| compound | symmetry | system | method | surface ionization energy [eV] |
|---|---|---|---|---|
| Cs2P3 | Fmmm, orthorhombic | (1 1 0) face, outermost layer Cs, subsurface 2 P, from the bulk band edges | HSE06 | 2.88 |
| PbBiVO5 | C2/m, monoclinic | (1 1 -1) face | r2SCAN | 5.26 |
| Ba3MgPtO6 | R-3c | (01-12) surface, ending in O over BaMg, from the bulk band edges | r2SCAN | 3.80 |
| Bi2Se3 | P21/m | (100) surface, 21.7 Å film | PBEsol | 5.52 |